rhombohedral Mg₃MoO₆ (No. 148) | DFT-r2SCAN | cell volume (hexagonal axes, Z = 6) 649.2 Å³
tetragonal LiBaTlSb₂ (No. 119) | SOGGA11 | conventional cell volume (10 atoms) 311.6 Å³
cubic ScMnFe₄ (No. 216) | GAM | unit cell volume 349.7 Å³ | number of atoms in the cell 24
trigonal Ti₆CN (No. 163) | DFT-r2SCAN | cell volume V (Z = 2) 225.6 Å³
trigonal Ca₄In₂Te₅ (No. 164) | DFT-r2SCAN | volume of the conventional unit cell 359.6 Å³ | number of atoms in the cell 11 | volume per atom 32.69 Å³
D022 NbAl3 (I4/mmm) | r2SCAN+D3(BJ) | conventional cell volume (Z = 2) 124.0 Å³
GeO2 (I41/amd) | rigid-ion Morse (force field) | unit cell volume (Z = 4) 122.3 Å³
cubic YMnCu₄ (No. 216) | DFT-r2SCAN | conventional cell volume (Z = 4) 357.4 Å³ | volume per atom 14.89 Å³
tetragonal Ti₈LiPdZn₂ (No. 139) | PET-OMAD-S (machine-learned potential) | unit cell volume (Z = 2) 375.7 Å³
monoclinic CuGa₂(SeO₃)₄ (No. 14) | r2SCAN+U+rVV10 | conventional cell volume 1023 Å³ | number of formula units Z 4
cubic RhAuCu₄ (No. 216) | LAK | cell volume 327.9 Å³ | number of atoms in the cell 24
monoclinic K₂TaNbO₆ (No. 6) | DFT-PBE | volume of the unit cell 132.6 Å³ | number of formula units Z 1
cubic germanium selenide | r2SCAN+rVV10 | cell volume 174.8 Å³ | number of formula units Z 4 | volume per atom 21.85 Å³
tetragonal Ti₃HfCN₃ (No. 123) | MS2 | unit cell volume (8 atoms) 81.75 Å³
rutile-type iridium oxide | DFT-HSE06 | unit cell volume (Z = 2) 62.58 Å³
hexagonal LaPdSn (No. 194) | DFT-PBEsol | unit cell volume (Z = 2) 143.4 Å³
Mg2CuAl3 (P63/mmc) | DFT-r2SCAN | unit cell volume 201.8 Å³ | number of atoms in the cell 12
SnO (Pbcm) | rev-vdW-DF2 | conventional cell volume 145.2 Å³ | number of formula units Z 4
orthorhombic W₂IrNi (No. 25) | DFT-PBEsol | unit cell volume (Z = 1) 55.75 Å³
monoclinic GeSi₃ (No. 10) | DFT-r2SCAN | conventional cell volume (8 atoms) 165.9 Å³
orthorhombic molybdenum dioxide (No. 60) | DFT-r2SCAN | unit cell volume (Z = 4) 129.4 Å³ | volume per atom 10.78 Å³
tetragonal zinc silicate (No. 122) | SevenNet-0 (machine-learned potential) | unit cell volume (Z = 4) 331.2 Å³
Janus PtSSe (P3m1) | optB88-vdW (remark: doubtful: it relaxed to a cell whose proportions differ from the given one's by over 8%) | cell volume (3 atoms) 60.71 Å³ | volume per atom 20.24 Å³
rhombohedral BiAlO₃ (No. 160) | DFT (LDA) | unit cell volume (hexagonal axes, Z = 3) 159.7 Å³ | volume per atom 10.65 Å³
monoclinic ZrSi₂N₄ (No. 9) | PET-OMAD-S (machine-learned potential) | volume of the unit cell (Z = 4) 300.0 Å³
MgY2S3 (P-3m1) | DFT-r2SCAN | volume of the conventional unit cell 120.9 Å³ | number of atoms in the cell 6
monoclinic strontium carbide | DFT-PBEsol | unit cell volume (Z = 4) 223.8 Å³
Co4CuIn3 (P3m1) | MACE-MPA-0 (machine-learned potential) | unit cell volume (Z = 1) 124.2 Å³ | volume per atom 15.53 Å³
CaGa2Te4 (P-42m) | DFT-r2SCAN | unit-cell volume 258.7 Å³ | number of atoms in the cell 7 | volume per atom 36.96 Å³
monoclinic InCu₃O₂ (No. 3) | DFT-PBE | unit cell volume 191.8 Å³ | number of formula units Z 2
In3Al2P3Sb2 (Imm2) | DFT-PBEsol | conventional cell volume (20 atoms) 527.5 Å³ | volume per atom 26.38 Å³
rhombohedral Mn₉Pd₁₀Ge₈ (No. 160) | DFT-r2SCAN | volume of the conventional unit cell (hexagonal axes, 81 atoms) 1227 Å³